Simulation summary

## theta-tantalum(III) nitride (P-6m2, no. 187)
r2SCAN results
mean linear thermal expansion at 300 K: 4.2 ppm/K
mean linear thermal expansion from 300 to 1000 K: 5.3 ppm/K
fully quasi harmonic thermal expansion at 300 K: 4.3 ppm/K
mean Gruneisen parameter at 300 K: 1.57
thermal pressure at 300 K: 4.5 MPa/K
zero point swelling: 0.49 % of volume
lab value: TaN (hcp): linear thermal expansion coefficient = 3.6 10⁻⁶/K